Hf1 Se1 Te2 (P2₁/m, No. 11) was studied in DFT-LDA, where its conventional cell volume equals 202.8 Å³ and its number of formula units Z equals 2.

C₁₀H₁₀Br₂O₂ (Cc, No. 9) was studied in DFT-LDA, where its unit cell volume equals 964.4 Å³, its number of formula units Z equals 4 and its volume per atom equals 10.05 Å³.

Al1 Ga1 O3 (R3m, No. 160) was studied in TPSS, where its unit cell volume (hexagonal axes, 15 atoms) equals 164.1 Å³.

CaSO4 (I41/amd) was studied in DFT-LDA, where its unit cell volume equals 283.0 Å³, its number of formula units Z equals 4 and its volume per atom equals 11.79 Å³.